First-principles data

We ran r2SCAN on tungsten(VI) oxide in Cmcm, orthorhombic and found that its electrons per atom (filled shells, W 5d) is 3.0, its band centre from the valence band top (filled shells, W 5d) is -4.51 eV, its electrons per atom (filled shells, O 2p) is 4.8 and its band centre from the valence band top (filled shells, O 2p) is -2.84 eV.